First-principles data

## barium beryllium arsenide (BaBe2As2) (I4/mmm, #139)
DFT (r2SCAN) results
total spin moment per formula unit: 0.00 μB

## ThSi2-type BaGe2
DFT-PBE results
total spin moment per formula unit: 0.00 μB

## intermetallic Li3TlBi2 (P-3m1, #164)
DFT (r2SCAN) results
total spin moment per formula unit: 0.00 μB

## barium iridium tantalum oxide (Ba2IrTaO6) (Fm-3m, #225)
hybrid DFT (HSE06) results
total spin moment per formula unit: 0.00 μB

## tetragonal MoBaO4
hybrid DFT (HSE06) results
total spin moment per formula unit: 0.00 μB

## Fe2NiPb2Ba2O8 (I4/mmm, #139)
r2SCAN+U+rVV10 results
total spin moment per formula unit: 0.00 μB

## lithium gallium telluride (LiGaTe2) (Pna21, #33)
r2SCAN+rVV10 results
total spin moment per formula unit: 0.00 μB

## Tl2Sb2O9P2 (P21, #4)
DFT (r2SCAN) results
total spin moment per formula unit: 0.00 μB

## Mn2Ti3O8 (C2/m)
SOGGA results
remark: not the ground state
total spin moment per formula unit: 10.00 μB

## NiRh6Zn (C2/m)
DFT (r2SCAN) results
total spin moment per formula unit: 1.74 μB

## lithium lead neptunium selenide (Li2Pb3NpSe6) (C2/m, #12)
r2SCAN+rVV10 results
total spin moment per formula unit: 0.00 μB

## Ce3Al (P63/mmc)
DFT-PBE results
total spin moment per formula unit: 1.53 μB

## intermetallic LiY (P-3m1, #164)
DFT (r2SCAN) results
total spin moment per formula unit: 0.00 μB

## NiPSe3 (C2/m, #12)
r2SCAN+rVV10 results
total spin moment per formula unit: 0.00 μB

## cesium osmium fluoride (Cs2OsF6) (I4/mmm, #139)
DFT (r2SCAN) results
total spin moment per formula unit: 0.00 μB

## Fr2SbH (Cmcm, #63)
r2SCAN+rVV10 results
total spin moment per formula unit: 0.00 μB